Calculated properties

- MnCoF6 (R-3): r2SCAN formation energy from the elements -2.55 eV per atom
- InCdTmCl6 (P-31c): r²SCAN+rVV10 conduction-band density-of-states effective mass 0.70 m_0, NC (300 K) 1.5e+19 cm^-3, CB1–CB2 separation 0.16 eV, mh* 1.3 m_0, valence-band density-of-states effective mass 1.9 m_0, effective density of states in the valence band at 300 K 6.6e+19 cm^-3
- UNiGa (P-62m): r2SCAN R at λ = 450 nm 53 %, R at λ = 550 nm 55 %, R at λ = 633 nm 58 %, R at λ = 650 nm 57 %
- C14 Mn2Hf: PBEsol total magnetic moment per atom 0.01 Bohr magnetons per atom
- Pt2AlCrO8 (Immm), at 600 K: r2SCAN median mean free path (MFP) of heat-conducting phonons 38 nm, median phonon group velocity (heat-carrying modes) 3.8 km s⁻¹, median lifetime of heat-carrying phonons 10 ps
- SnHgAg2Te2S2 (C2): r²SCAN+rVV10 average volume per atom 28.2 A^3/atom
- Pb4Zr5 (P63/mcm): r2SCAN bulk modulus K 103 GPa
- Ni3Y2 (Immm): r2SCAN total magnetic moment per atom 0.04 Bohr magnetons per atom
- Ni9InAl2 (P4/mmm): r2SCAN bulk modulus K 191 GPa
- B2SO6 (P21/c): r²SCAN+rVV10 bulk modulus K 24 GPa
- YNbxTa1−xO4 (x = 0.65) (C2/c), random solid solution: HSE06 theoretical VBM–CBM gap 5.28 eV
- InGaAlSb3 (P3m1): r²SCAN+D3(BJ) theoretical maximum gap around the Fermi energy 0.201 eV, theoretical occupied-unoccupied gap 0.201 eV